Computed values

compound	symmetry	theory	result
ZrTiO4	P-4m2	SevenNet-0 (machine-learned potential)	unit cell volume (6 atoms) 65.32 Å³
calcium lead oxide Ca2PbO4	#55	HSE06	volume of the conventional unit cell (Z = 2) 192.5 Å³
TaNiCo3Cu	R3m	EAM (force field)	unit cell volume (hexagonal axes, Z = 3) 221.5 Å³; volume per atom 12.30 Å³
Li3Ga2	R-3m	PET-OMAD-S (machine-learned potential)	unit cell volume (hexagonal axes) 220.1 Å³; number of formula units Z 3